| Compound | Symmetry | Functional | Result |
|---|---|---|---|
| Pd6 Te1 V1 | P4/mmm | DFT (r2SCAN) | V-site μ_spin magnitude (incl. SOC) 1.80 μB |
| Co6 Ni8 Pt1 | R-3 | DFT (r2SCAN) | Co-site μ_spin magnitude (incl. SOC) 2.01 μB; Ni-site μ_spin magnitude (incl. SOC) 0.77 μB; Pt-site μ_spin magnitude (incl. SOC) 0.36 μB; net μ_spin (SOC) 17.22 μB per formula unit |